Simulation summary

Crystal  Symmetry  Case  Functional  Remark  Result
PbIrTe4  P2/m, No. 10  -  OFR2  -  electronic density of states near the Fermi level (within about 0.2 eV) 0.457 states/eV per atom
MoPt2GeSi2  Pmc21  -  r²SCAN  -  unscreened Drude plasma energy 3.49 eV; minimum unscreened plasma energy over polarizations 2.59 eV; first (lowest) plasmon energy 20.42 eV; solar absorptance of an opaque sample 54 %; daylight transmittance of a 10 nm film 26 %; width of the hyperbolic region 0.00 eV
β-GaN  -  Zn_{Ga} defect, growth conditions giving the lowest defect formation energy  r²SCAN with HSE06 band edges  further charges may be stable  defect formation energy with EF halfway between the VBM and CBM 1.68 eV
AgMgInSe3  Cm  -  GW (G0W0@r²SCAN)  -  quasiparticle weight at the valence band maximum 0.76; QP renormalization factor Z_CBM 0.80
CuAgSe  Cmcm, No. 63  -  r²SCAN shifted to the HSE06 gap  -  computed excess of the optical onset over the energy gap 0.41 eV; E_onset (direct absorption, α = 10/μm) 1.54 eV; direct optical absorption coefficient α at λ = 589 nm 13 per μm; photovoltaic efficiency limit of a 0.5 μm film from direct optical transitions 19.6 %
Al4Fe3  C2/m, No. 12  V_{Fe}^{0} defect (next to 8 Al and 4 Fe), Al-rich case, periodic cell with 42 atoms  r²SCAN  doubtful: it includes the strain energy of another functional's geometry  defect formation enthalpy ΔHf 1.3 eV
AlZnPtSr  R3m, No. 160  -  r²SCAN  -  imaginary part of the interband dielectric function at 0.5 eV 16; imaginary part of the interband dielectric function at 0.75 eV 45; imaginary part of the interband dielectric function at 1 eV 40; imaginary part of the interband dielectric function at 1.25 eV 22; imaginary part of the interband dielectric function at 1.5 eV 14; imaginary part of the interband dielectric function at 2 eV 7.5
NiSi2/Si(110) stack, with interfacial Ca  -  -  r²SCAN  -  interfacial energy σ 0.62 J/m2